crystal  space group  functional  gravimetric heat capacity at constant volume (298 K) [J/(g K)]
Zr2FePdBi2  I-42d  DFT-r2SCAN  0.187
FeV3O8  Cm  r²SCAN+U  0.652
CaCl₂·2H₂O  Pbcn  r²SCAN+rVV10  1.01
CsYZnSe₃  Cmcm  r²SCAN+rVV10  0.275
CsErS2  R-3m  r²SCAN+rVV10  0.259
Na₂SnO₃ (disodium tin trioxide)  C2/c  DFT-r2SCAN  0.567
TiFeIrAl  F4̄3m  DFT-r2SCAN  0.271
ε-VO(PO4)  Cc  DFT-r2SCAN  0.690